DFT results

| Formula | Symmetry | Method | Remark | Magnetic moment [μB per formula unit] |
|---|---|---|---|---|
| Ag2Hg4Cd2In2TeS9 | C2 | r2SCAN+rVV10 | - | 0.00 |
| PtFe2B2 | Cmcm | PBE | another spin order may be lower | 3.66 |
| Sc2SiI2 | R-3m | r²SCAN | - | 0.00 |
| CuLaTeS | P21/c | r2SCAN+rVV10 | - | 0.00 |
| VNbTiO6 | Cm | r²SCAN | the magnetic order is undecided | 2.00 |
| BeMgBN | P-3m1 | r²SCAN | - | 0.00 |
| Ir2PuSi2 | P4/nmm | r²SCAN | not the ground state | 5.13 |
| HgC3NH10I3 | P21/c | r2SCAN+rVV10 | - | 0.00 |
| Sc4Au3AgO8 | Pmma | HSE06 | - | 0.00 |
| Mn2UP2 | I4/mmm | PBE | - | 0.00 |
| Fe2ZnP2 | P-4m2 | r2SCAN+rVV10 | - | 0.00 |
| PbBrCl | P3m1 | rev-vdW-DF2 | - | 0.00 |
| Th2Ca2C3 | I213 | r²SCAN | - | 0.00 |
| Nb2TaTe4 | P21/m | r2SCAN+rVV10 | - | 0.00 |
| NaGaC2O6 | R-3 | r²SCAN | - | 0.00 |
| Ba4H4ICl3 | P4mm | r2SCAN+rVV10 | - | 0.00 |